DFT results

compound; space group; system; theory; remark; result; measured
Ti₁₀Sn₃Sb₃; P6̄2m; pair: Sb Sn; PET-OMATPES, in a cluster expansion on structures that the potential relaxed and DFT didn't; not scaled to DFT; "antisite concentration at 1000 K from a DFT-scaled cluster expansion of a machine-learned potential 50 %; E_ord (MLIP-CE, scaled to DFT) 0.0 meV atom⁻¹"; -
SrInF₅; C2/c; p-type conduction; r2SCAN+SOC; The holes are so heavy that they may hop rather than move in bands, which the calculation assumes; "Seebeck coefficient S at T = 600 K and doping concentration 1e+18 cm⁻³ 877 μV/K; Seebeck coefficient S at T = 600 K and doping concentration 1e+19 cm⁻³ 679 μV/K; Seebeck coefficient S at T = 600 K and doping concentration 1e+20 cm⁻³ 481 μV/K; Seebeck coefficient S at T = 600 K and doping concentration 1e+21 cm⁻³ 283 μV/K"; -
HfNi₅Pt₆; Cmmm; -; r2SCAN meta-GGA; -; "unscreened plasma frequency 4.52 eV; RMS Fermi velocity 3.58 ×10⁵ m/s; electrical resistivity times electron MFP 10.8 ×10⁻¹⁶ Ω m²; lowest plasma frequency ωp 4.17 eV; maximum plasma frequency 4.74 eV; resistivity scaling figure of merit ρλ for the best axis 10.2 ×10⁻¹⁶ Ω m²"; -
La₂BiO₂; I4/mmm; -; r2SCAN meta-GGA; -; "La–O nearest-neighbor distance 2.37 Å; La–Bi nearest-neighbor distance 3.72 Å"; -
C-terminated W₂C(110)–Cu₃Au(111) interface; -; -; r2SCAN+rVV10; -; "work of separation (WoS) 2.52 J m-2; min(W_sep, 2γ_metal) 2.52 J m-2; wetting angle 57 degrees; interface distance d_int 1.83 Å"; -
InAlP2; P-4m2; O on P's site; r2SCAN with HSE06 band edges; further charges may be stable; "transition level (+/−) above Ev 1.05 eV; transition level (+/−) below Ec 1.22 eV"; -
TcMn₂Fe; Pmmm; -; r2SCAN meta-GGA; -; "max. atomic moment 3.55 μB; saturation magnetization 0.63 T; magnitude of the spin polarization at the Fermi level 26 %"; -
ZrRh₅P; P4/mmm; -; r2SCAN meta-GGA; -; "free-carrier plasma energy without interband screening 4.84 eV; lowest bare plasma energy over all polarisations 4.72 eV; lowest plasmon frequency 21.96 eV; αs (opaque sample) 41 %; visible light transmission (VLT) through a 10 nm film 19 %; spectral width of the hyperbolic regime 0.00 eV"; -
Mn₂RhSi; F4̄3m; -; r2SCAN+SOC; -; "magnetocrystalline anisotropy energy per unit volume 1.28 MJ/m³; MAE 0.21 meV per magnetic atom"; -
Ba4TiP4; P-43n; -; r2SCAN+rVV10; -; "rms atomic displacement of barium per Cartesian direction at 0 K 0.042 Å; rms atomic displacement of titanium per Cartesian direction at 0 K 0.044 Å; rms atomic displacement of phosphorus per Cartesian direction at 0 K 0.057 Å"; -
ScHfTi₆; Amm2; -; MACE-MPA-0 (machine-learned potential); -; bulk modulus K 111 GPa; -
AuInSb₂; P2/m; -; r2SCAN+rVV10; -; resistivity × MFP, worst axis 21.8 ×10⁻¹⁶ Ω m²; -
Hf₄InC₂P; P6̄m2; -; r2SCAN meta-GGA; -; "Im ε_inter at ħω = 3 eV 13; Im ε_inter at ħω = 5 eV 9.6"; -
Ag₂InAlSe₄; I4̄; -; HSE06+D3; -; theoretical VBM–CBM gap 1.70 eV; -
BaPtAs; P2₁3; -; r2SCAN+rVV10; -; mean atomic volume 25.4 Å^3/atom; -
β-sodium ferrite; -; -; HSEsol; -; spin moment at the Fe site 3.69 μB; ordered moment 4.2 μB (β, for Fe, 290 K)